Computed values

* MnMoO4 (space group P63mc): r2SCAN+U net moment 0.00 μB/formula unit